Simulation summary

Formula & Space group & Case & Theory & Remark & Result \\
\hline
MnCoS4 & No. 14 & - & DFT (r2SCAN) & - & mean atomic volume 17 Å³/atom \\
AlPdCa & No. 189 & - & DFT (r2SCAN) & - & CIELAB lightness L* 84; CIELAB a* (+ red, − green) -4; CIELAB yellow-blue coordinate b* 17; CIE 1976 a,b chroma 18 \\
Y2BaK7B15O30 & No. 155 & missing O atom & DD-RSH-CAM & further charges may be stable & (2+/0) transition level above the valence band 5.11 eV; (2+/0) transition level below the conduction band 3.96 eV \\
ZnTiSc2C & No. 123 & - & DFT (r2SCAN) & - & Vzz(Sc) -9.15 ×10²¹ V/m²; asymmetry parameter η of the Sc EFG tensor 0.10; Sc quadrupolar coupling magnitude 48.6 MHz; maximum scandium nuclear quadrupole resonance (NQR) frequency 10.4 MHz; Vzz(Ti) -15.7 ×10²¹ V/m²; asymmetry parameter η of the Ti EFG tensor 0.00 \\
Fe2MgCu3O8 & No. 166 & - & r2SCAN+U & - & (ρλ)_max (worst transport axis) 53.7 ×10⁻¹⁶ Ω m²; spin polarization of the current 100 % \\
Na5PuO6 & C2/m & - & DFT (r2SCAN) & - & distance to the convex hull 0.0 meV atom⁻¹; cohesive energy of the solid 4.30 eV atom⁻¹; density 4.95 g/cm^3; formation energy with SOC -2.220 eV atom⁻¹ \\
Sc3SiC & No. 221 & In-for-Si substitution, 1 in 7 & HSEsol & - & DOS near EF (about ±0.4 eV) 0.352 states/eV per atom \\
Cs2LiCdBr5 & Cmc21 & - & r2SCAN+rVV10 & - & electron density-of-states effective mass 0.47 m_e; electron effective density of states (Nc) at room temperature 8.1e+18 cm^-3; energy difference between the first and second conduction bands 0.39 eV; valence-band hole effective mass 4.3 m_e; hole DOS mass mdh 6.5 m_e; Nv at room temperature 4.1e+20 cm^-3 \\
GaTlCu2Se4 & No. 121 & - & DFT (LDA) & - & ΔHf -0.3 eV atom⁻¹ \\
MgGeF6 & No. 163 & - & PET-MAD-S 1.6 (machine-learned potential) & - & ΔHf -3.1 eV atom⁻¹ \\
Zr2MnIr3Si4 & P-4m2 & - & r2SCAN+SOC & - & orbital contribution to the Zr magnetic moment with spins oriented along the c axis 0.003 μ_B; manganese orbital moment m_orb for S ∥ a 0.074 μ_B \\
Bi2PdRuZr2 & No. 122 & at 600 K & DFT (r2SCAN) & - & upper cut-off frequency enclosing 50% of the integrated spectral thermal conductivity κ(ω) 50 1/cm; upper cut-off frequency enclosing 90% of the integrated spectral thermal conductivity κ(ω) 90 1/cm \\